MgHgTe2 (I-42d), temperature: 300, mass of: Mg, mass: 200.6 | Boltzmann equation in r²SCAN, with Mg's mass set to 200.6 | relative coherence contribution to the lattice thermal conductivity at 300 K (BTE, r2SCAN, one element's mass changed) 7.00 % | relative weight of four-phonon processes in the scattering of heat-conducting phonons at 300 K after changing the mass of one atomic species (r2SCAN Boltzmann transport) 35.0 % | phonon mean free path at 50% cumulative lattice thermal conductivity at 300 K (BTE, r2SCAN, one element's mass changed) 41.4 nm | r2SCAN phonon thermal conductivity in the a direction at 300 K from Boltzmann transport theory with one element's mass artificially altered 1.13 W/mK | b-direction κph at 300 K from the Peierls–Boltzmann equation at the r²SCAN level, with one element assigned a different atomic mass 1.13 W/mK | phonon thermal conductivity in the c direction at 300 K from the BTE with r2SCAN force constants and one element assigned a different mass 1.18 W/mK
Ti₃IrSe₆ (R3̄, #148) | r2SCAN | stiffness matrix element C15 -4.1 GPa
P-3m1 ZrSe2(0001) on P21/c LaVO4(001) | r²SCAN+rVV10 with HSE06 band edges | valence-band edge of ZrSe₂ above that of LaVO₄ 2.52 eV | conduction-band edge of ZrSe₂ above that of LaVO₄ -1.75 eV
MgTiPdPt (F-43m) | r2SCAN | unscreened Drude plasma energy 4.49 eV | energy of the lowest plasmon mode 10.03 eV | LSPR quality factor −ε′/ε″ (λ = 633 nm) 0.15 | solar absorptance at zero transmittance 41 % | visible light transmission (VLT) through a 10 nm film 35 % | mean interband ε″ (800–2500 nm) 41